Simulation summary

Formula & Symmetry & Theory & Cell volume [Å³] & Number of formula units Z \\
\hline
CdMgS2 & Pmn21 & r2SCAN+D3(BJ) & 188.8 & 2 \\